Simulation summary

formula, space group, method, result
Ni-Sn compound NiSn, "P6/mmm, no. 191", MACE-MPA-0 (machine-learned potential), unit cell volume (6 atoms) 104.4 Å³
NiAsSe, Pmn21, HSE, cell volume V 101.4 Å³; number of atoms in the cell 6
strontium indium tin hydride (SrInSnH), "P3m1, no. 156", mBEEF, unit cell volume (Z = 1) 100.7 Å³
strontium bismuth antimonide (Sr4BiSb), "Cmcm, no. 63", PBE+D3(BJ), volume of the conventional unit cell 900.0 Å³; number of formula units Z 4; volume per atom 37.50 Å³
CaHTeI, Pmn21, r2SCAN+rVV10, cell volume 255.3 Å³; number of formula units Z 2
Ag-Au-In compound Ag2Au6In, "C2/m, no. 12", r²SCAN, cell volume V (18 atoms) 321.3 Å³
lead tin telluride (Pb3SnTe4), "P4/mmm, no. 123", MACE-MPA-0 (machine-learned potential), unit cell volume (8 atoms) 278.1 Å³
AgSb, P63/mmc, r²SCAN, conventional cell volume 95.00 Å³; number of formula units Z 2